Simulation summary

Task: estimate the PBEsol+SOC result for MgIn3 (Pm-3m).
Answer: unit-cell volume 95.46 Å³, number of atoms in the cell 4 and volume per atom 23.87 Å³

Q: What does r2SCAN give for CaIrSi (P4/nmm)?
A: The conventional cell volume (Z = 2) is 118.0 Å³ and the volume per atom is 19.67 Å³.

Q: What does r2SCAN+rVV10 give for La2SbO5 (No. 71)?
A: The unit cell volume is 251.8 Å³ and the number of atoms in the cell is 16.

Task: estimate the r2SCAN+D3(BJ)-ATM result for rubidium hydrogen sulfide (No. 63).
Answer: unit cell volume 303.0 Å³ and number of atoms in the cell 12

Q: What does r2SCAN+D3(BJ) give for In3Ga2AsSb4 (No. 44)?
A: The unit-cell volume (20 atoms) is 615.9 Å³.

Task: estimate the PBEsol result for Mo2Co (I4/mcm).
Answer: cell volume 163.3 Å³ and number of atoms in the cell 12

Q: What does PBE give for Cu3Se2 (No. 35) (remark: doubtful: it relaxed to a cell whose proportions differ from the given one's by over 8%)?
A: The volume of the conventional unit cell is 358.2 Å³, the number of atoms in the cell is 20 and the volume per atom is 17.91 Å³.

Q: What does SCAN+rVV10 give for Zr3Sn (No. 221)?
A: The unit cell volume (4 atoms) is 87.79 Å³.

Q: What does MACE-MPA-0 (machine-learned potential) give for TlGaSeTe (C2)?
A: The unit cell volume (Z = 4) is 513.5 Å³.

Q: What does PBE give for Ti2HfCN2 (No. 156)?
A: The cell volume V is 126.7 Å³ and the number of formula units Z is 2.

Task: estimate the PBE+U result for Er2EuPt2 (No. 127).
Answer: cell volume V 243.1 Å³, number of formula units Z 2 and volume per atom 24.31 Å³

Q: What does LDA give for stannic oxide (No. 154)?
A: The volume of the unit cell is 132.9 Å³, the number of formula units Z is 3 and the volume per atom is 14.77 Å³.

Task: estimate the WC result for fcc cobalt.
Answer: unit cell volume 41.80 Å³ and number of atoms in the cell 4

Q: What does PET-OMAD-S (machine-learned potential) give for RbKZn2P2 (No. 164)?
A: The conventional cell volume is 147.5 Å³ and the number of atoms in the cell is 6.

Q: What does PBEsol give for BaCaSn (No. 62)?
A: The volume of the unit cell is 438.9 Å³ and the number of atoms in the cell is 12.

Task: estimate the SevenNet-0 (machine-learned potential) result for Au2CuPbTe4 (No. 42).
Answer: unit-cell volume (Z = 4) 1047 Å³

Task: estimate the r2SCAN result for Fe4CoSiB2 (No. 140).
Answer: cell volume (Z = 4) 310.1 Å³

Task: estimate the r2SCANh result for NaLaSSe (No. 160).
Answer: volume of the conventional unit cell (hexagonal axes) 324.0 Å³ and number of formula units Z 3

Task: estimate the HSE06 result for Ca3Ga2O6 (No. 139).
Answer: cell volume V (22 atoms) 269.5 Å³

Task: estimate the PBEsol result for SnPbGeSiO8 (No. 3).
Answer: unit cell volume 126.3 Å³ and number of formula units Z 1

Task: estimate the EAM (force field) result for Ag2Cu3Al5 (C2/m) (remark: doubtful: it relaxed to a cell whose proportions differ from the given one's by over 8%).
Answer: cell volume 333.5 Å³, number of formula units Z 2 and volume per atom 16.67 Å³

Q: What does MACE-MPA-0 (machine-learned potential) give for VFePd3Ni3 (P-4m2)?
A: The unit cell volume is 105.1 Å³, the number of formula units Z is 1 and the volume per atom is 13.13 Å³.

Task: estimate the WC result for CsRbF2 (No. 166).
Answer: unit-cell volume (hexagonal axes) 291.5 Å³ and number of formula units Z 3

Task: estimate the r2SCAN+D4 result for silver bismuth disulfide (No. 166).
Answer: unit cell volume (hexagonal axes, Z = 3) 263.0 Å³